## Cr<sub>3</sub>Se<sub>3</sub>S [Cm], absolute temperature 600 K
r²SCAN results
frequency below which heat is carried in 100 nm grains (50%): 72 cm-1
frequency below which heat is carried in 100 nm grains (90%): 137 cm-1

## Na<sub>4</sub>CoTeO<sub>6</sub> [P2/c], absolute temperature 300 K
r2SCAN+U results
frequency below which heat is carried in 100 nm grains (50%): 71 cm-1
frequency below which heat is carried in 100 nm grains (90%): 225 cm-1

## BaAl4Se7 [Pc], at 300 K
r2SCAN+rVV10 results
frequency below which heat is carried in 100 nm grains (50%): 91 cm-1
frequency below which heat is carried in 100 nm grains (90%): 329 cm-1

## double perovskite yttrium nickel manganite, absolute temperature 600 K
r2SCAN+U results
frequency below which heat is carried in 100 nm grains (50%): 87 cm-1
frequency below which heat is carried in 100 nm grains (90%): 272 cm-1